DFT results

DFT-HSE06 run on Sr2Ni2As2N (space group C2/m, no. 12) finished: calculated band gap = 0.00 eV
PET-OMat-S (machine-learned potential) run on SrCa2O3 (space group P-3m1, no. 164), at 6 GPa finished: average lattice thermal conductivity at 300 K = 11.20 W m⁻¹ K⁻¹, 300 K lattice thermal conductivity (LTC) transverse to the c axis = 11.93 W m⁻¹ K⁻¹, c-axis lattice thermal conductivity at 300 K = 9.731 W m⁻¹ K⁻¹, Tr(κ_L)/3 at 300 K with zero isotopic mass variance = 11.34 W m⁻¹ K⁻¹
DFT-r2SCAN run on CoCr2Se4 (space group Fd-3m, no. 227) finished: conduction-band effective mass = 2.00 mₑ
r²SCAN with HSE06's shift run on amorphous Ta16Zr15La5Te64 oxide (remark: a learned potential made the glass) finished: calculated optical gap E_opt from Tauc extrapolation = 3.690 eV, n (λ = 633 nm) = 2.148
DFT-r2SCAN run on YbB2O4Cl (space group P-1, no. 2) finished: V_zz at the Cl nucleus = -5.60 ×10²¹ V/m², (V_xx − V_yy)/V_zz at the Cl site = 0.76, magnitude of the Cl quadrupole coupling constant = 11.1 MHz, highest pure quadrupole resonance frequency of chlorine = 6.04 MHz
DFT-HSE06 run on HgSiAsH (space group P3m1) finished: calculated band gap = 1.85 eV
r²SCAN and r²SCAN+rVV10 run on HgZn2Te3 (space group Cc) (remark: signs depend on the cell's orientation) finished: ionic contribution to the electro-optic coefficient r33 = -2.26 pm/V, ionic contribution to the electro-optic coefficient r21 = -1.51 pm/V, ionic contribution to the electro-optic coefficient r62 = -1.06 pm/V, ionic contribution to the electro-optic coefficient r11 = 0.78 pm/V, ionic contribution to the electro-optic coefficient r23 = 1.36 pm/V, ionic contribution to the electro-optic coefficient r51 = 0.95 pm/V
DFT-r2SCAN run on Li3DyP2 (space group P-3m1, no. 164) finished: highest principal lattice thermal conductivity (LTC) at 300 K from an r2SCAN phonon BTE calculation = 4.59 W m⁻¹ K⁻¹
DFT-r2SCAN run on La2PdGe3 (space group Imm2, no. 44) finished: modulus of rigidity (G) = 38.8 GPa, Young's modulus E = 101 GPa, Poisson ratio (ν) = 0.30, density = 7.18 g/cm³, modulus of hydrostatic compression = 82.3 GPa
DFT-HSE06 run on MnAg5 (space group Cmmm, no. 65) finished: net spin moment = 0.78 μB per atom
r²SCAN+rVV10 run on C10H12O4 (space group P21/c, no. 14) finished: cell volume per atom = 8.3 A^3/atom
DFT-r2SCAN run on BaCo2S3 (space group Cmcm, no. 63) finished: ΔE to next VB (same spin) = 0.00 eV
DFT-r2SCAN run on Y4InC2Bi (space group P-6m2, no. 187) finished: V_zz at the In nucleus = -35.7 ×10²¹ V/m², (V_xx − V_yy)/V_zz at the In site = 0.00, magnitude of the In quadrupole coupling constant = 667 MHz, highest pure quadrupole resonance frequency of indium = 111 MHz, V_zz at the C nucleus = 0.48 ×10²¹ V/m², (V_xx − V_yy)/V_zz at the C site = 0.00
r²SCAN+rVV10 with HSE06 band edges run on Ba4In2Te2Se5 (space group P4/mbm), Mg on In's site (remark: further charges may be stable) finished: unpaired electron number in the q = 0 state = 1, unpaired electron number in the q = -1 state = 0.00
DFT-r2SCAN run on Sc4Pd15Bi (space group P4/mmm, no. 123) finished: average interband contribution to Im(ε) in the 800–2500 nm range = 27
rigid-ion Morse (force field) run on SrZnO2 (space group R-3m), +2% biaxial strain in the (10-10) plane, other dimensions held (remark: doubtful: it relaxed to a cell whose proportions differ from the given one's by over 8%) finished: strain energy = 7.593 meV atom⁻¹, average in-plane normal stress (+ tensile, − compressive) = 2.944 GPa
DFT-r2SCAN run on Ga3Al (space group Cmmm, no. 65) finished: DOS at the Fermi level = 0.36 per eV per atom
DFT-r2SCAN run on Ba20RhRu11O48 (space group Pm, no. 6) finished: average QTAIM atomic volume of Ba = 23.8 Å³, average QTAIM atomic volume of Rh = 11.1 Å³, average QTAIM atomic volume of Ru = 9.9 Å³, average QTAIM atomic volume of O = 13.9 Å³
DFT-r2SCAN run on Sc3AgGa (space group Cmcm) finished: incompressibility = 78 GPa
DFT-r2SCAN run on rock-salt NbC (space group Fm-3m) finished: density = 7.74 g/cm³, cohesive energy per atom = 7.65 eV per atom, total DOS at the Fermi energy = 0.351 per eV per atom; vs experiment: density 7.6 g/cm³ (given as specific gravity), cohesive energy 1570 kJ/mol, or 8.136 eV per atom (B1)
DFT-r2SCAN run on RhBO3 (space group R-3c, no. 167) finished: root-mean-square displacement of Rh along one axis at 298 K = 0.045 angstrom, root-mean-square displacement of B along one axis at 298 K = 0.060 angstrom, root-mean-square displacement of O along one axis at 298 K = 0.065 angstrom
DFT-r2SCAN run on NiCu5 (space group C2/m, no. 12), (100)-oriented surface, 3.8 Å film finished: density of states within about 0.2 eV of the Fermi energy = 0.456 states/eV per atom
rigid-ion Morse (force field) run on NiCoO2 (space group R-3m), +3.6% biaxial strain in the (0001) plane finished: lowest ω_opt(Γ) (< 0 if imaginary) = -154.0 cm⁻¹
DFT-r2SCAN run on PbFCl-type LaSF, (001)-oriented surface, S-terminated, with La beneath finished: surface energy γ = 0.59 J/m^2